Calculated properties

tetragonal Li2HgSnSe4 [I-42m] was studied in G0W0@HSE06 with spin-orbit coupling, where its signed inversion gap at the G0W0 level (negative when bands are inverted) equals 2.26 eV and its energy margin of the class assignment at the G0W0 level equals 2.26 eV.